Computed values

## TlCrVO₄ in Pmmn
PBE+U results
unit-cell volume: 415.2 Å³
number of formula units Z: 4

## Bi₃O₃ClF₂ in P4/nmm
PBE results
cell volume V (18 atoms): 311.2 Å³

## YIrAl in P-62m
TM results
volume of the conventional unit cell: 169.1 Å³
number of formula units Z: 3
volume per atom: 18.79 Å³

## Ag₂CoSnS₄ in I-42m
PBE results
unit-cell volume (Z = 2): 371.6 Å³

## CsAsTeO6 in Imma
HSE06 results
volume of the unit cell (36 atoms): 476.6 Å³

## Cs2Sn4Cl5Br5 in Cm
PBE results
cell volume: 1150 Å³
number of atoms in the cell: 32
volume per atom: 35.94 Å³

## double perovskite Sr₂CaReO₆
r2SCAN results
volume of the unit cell: 275.2 Å³
number of formula units Z: 2

## Pt₃NiAl₄ in R3
PBE results
unit cell volume (hexagonal axes, 24 atoms): 344.5 Å³

## SrSnHf₂O₆ in P4/mmm
r2SCAN results
unit-cell volume: 138.3 Å³
number of atoms in the cell: 10
volume per atom: 13.83 Å³

## SnGe₃C₂ in P3m1
r2SCAN results
unit cell volume: 101.9 Å³
number of formula units Z: 1
volume per atom: 16.98 Å³

## Sc₂Ni₃Sn₂ in P-4m2
PBE results
volume of the unit cell (Z = 1): 120.2 Å³

## RhPd₇ in Fm-3m
LDA results
unit-cell volume: 449.4 Å³
number of atoms in the cell: 32
volume per atom: 14.04 Å³